compound & space group & system & method & result \\
\hline
T′-La2PdO4 & I4/mmm & (103) surface plane, top layer O, then O and La & DFT-r2SCAN & work function Φ 5.6 eV \\
ordered Zr0.25Ti0.75O2 & P2 & - & HSE06, of the electrons alone, at long wavelengths & birefringence Δn 0.169; refraction index 2.331 \\